r²SCAN+U run on ZnNi2O4 (space group No. 141) finished: shear modulus μ = 69.3 GPa, elastic modulus (E) = 184 GPa, transverse contraction ratio = 0.33, ρ_calc = 5.93 g/cm^3, hydrostatic bulk modulus = 182 GPa, universal elastic anisotropy index = 0.73
r²SCAN run on Zr2Pd3Cd (space group P4mm) finished: shear modulus μ = 48 GPa, elastic modulus (E) = 130 GPa
r²SCAN run on ZrNiAl (space group P-62c) finished: shear modulus μ = 75.3 GPa, elastic modulus (E) = 193 GPa, transverse contraction ratio = 0.28, ρ_calc = 6.18 g/cm^3, hydrostatic bulk modulus = 148 GPa, universal elastic anisotropy index = 1.0
r²SCAN run on NbCoGe (space group F-43m) finished: shear modulus μ = 108 GPa, elastic modulus (E) = 274 GPa